Computed values

Y8Ge5S in I-4
functional: r2SCAN
yttrium 4d density of states at the Fermi energy per eV per yttrium atom: 0.83
germanium 4s density of states at the Fermi energy per eV per germanium atom: 0.006
germanium 4p density of states at the Fermi energy per eV per germanium atom: 0.092
sulfur 3p density of states at the Fermi energy per eV per sulfur atom: 0.047

cubic CdLi2Si in Fm-3m, No. 225
functional: rVV10
c44: 42.06 GPa
ν (Hill average): 0.327

monoclinic GaSr2GeN in P2_1/m, No. 11
functional: r2SCAN + SOC
valence-band spin-splitting energy: 0.00 meV
spin-splitting parameter α of the valence band: 0.00 eV Å
spin splitting Δ_CB: 0.00 meV
conduction-band spin-splitting coefficient α: 0.00 eV Å

trigonal MnTe2 in P-3m1, No. 164, elements: metals
functional: r2SCAN+rVV10
ΔE for the lowest-energy site swap of two unlike atoms: 2.32 eV

K2Ti2Se5 in C2/c
functional: r2SCAN+rVV10
average net Bader charge per K atom: 0.81 e
average net Bader charge per Ti atom: 1.71 e
average net Bader charge per Se atom: -1.01 e

triclinic C15H8ClFO2 in P-1, No. 2
functional: r2SCAN+rVV10
electron DOS mass m_de: 5.1 m_e
300 K effective density of conduction-band states N_C: 2.9e+20 cm⁻³
energy separation between the two lowest conduction bands: 0.33 eV
effective mass of holes: 6.1 m_e
effective hole mass for density of states calculations: 5.5 m_e
effective density of states in the valence band at 300 K: 3.2e+20 cm⁻³

tetragonal Pt3BaSi in P4mm, No. 99
functional: r2SCAN
E_f: -0.90 eV per atom

tetragonal InPd6Sc in P4/mmm, No. 123
functional: r2SCAN
bulk resistivity times mean free path along the axis where the product is largest: 15.6 ×10⁻¹⁶ Ω m²

Mg5Pt6Cu in Immm
functional: r2SCAN
density of electronic states at ε_F: 0.27 per eV per atom

trigonal ordered ZrSe1.5Te0.5 in P3m1, No. 156
functional: rev-vdW-DF2
electronic density of states near the Fermi level (within about 0.2 eV): 0.213 states/eV per atom
G_VRH: 21.49 GPa
VRH Young's modulus: 52.66 GPa
c11: 96.35 GPa
c12: 20.83 GPa
c13: 10.58 GPa

rhombohedral AlAg6F12 in R-3, No. 148
functional: r2SCAN
silver electric field gradient (V_zz): -6.83 ×10²¹ V/m²
EFG asymmetry parameter η at the Ag site: 0.63
aluminum electric field gradient (V_zz): 0.41 ×10²¹ V/m²
EFG asymmetry parameter η at the Al site: 0.00
Al quadrupolar coupling magnitude: 1.44 MHz
highest ν_NQR(Al): 0.433 MHz

trigonal NbTi3La3Ba2O15 in P3c1, No. 158
functional: r2SCAN
electron occupation of the 3d subshell per titanium atom: 2.0
VBM-referenced center of mass of the occupied Ti 3d partial DOS: -2.77 eV
electron occupation of the 4d subshell per niobium atom: 2.6
VBM-referenced center of mass of the occupied Nb 4d partial DOS: -3.37 eV
electron occupation of the 2p subshell per oxygen atom: 4.9
VBM-referenced center of mass of the occupied O 2p partial DOS: -1.88 eV

monoclinic C14H11BrO2S in P2_1, No. 4
functional: r2SCAN+rVV10
K/μ: 2.52
P-wave velocity V_P: 3.46 km s⁻¹
transverse speed of sound: 1.77 km s⁻¹
v_m: 1.98 km s⁻¹
Debye temperature: 270 K
minimum phonon thermal conductivity: 0.82 W/(m K)

orthorhombic IrRhMoV in Pmmm, No. 47
functional: r2SCAN
vanadium 3d density of states at the Fermi energy per eV per vanadium atom: 1.09
molybdenum 4d density of states at the Fermi energy per eV per molybdenum atom: 0.88
rhodium 4d density of states at the Fermi energy per eV per rhodium atom: 0.41
iridium 5d density of states at the Fermi energy per eV per iridium atom: 0.41

rhombohedral KTe3O6F in R-3, No. 148
functional: r2SCAN
Fröhlich coupling constant α for holes: 5.62
average ħω_LO: 53 meV

monoclinic OsPdBa2O6 in C2/m, No. 12
functional: r2SCAN
plasma frequency ω_p: 0.26 eV
√⟨v_F²⟩: 1.04 ×10⁵ m/s
ρλ: 877 ×10⁻¹⁶ Ω m²
minimum plasma frequency: 0.17 eV
ω_p,max: 0.29 eV
best-axis ρλ: 682 ×10⁻¹⁶ Ω m²